formula & symmetry & functional & mean altermagnetic splitting in HSE06 [eV] \\
\hline
Ti$_5$Cr$_4$Si$_3$O$_{20}$ & C2, monoclinic & HSE06 hybrid DFT & 0.177 \\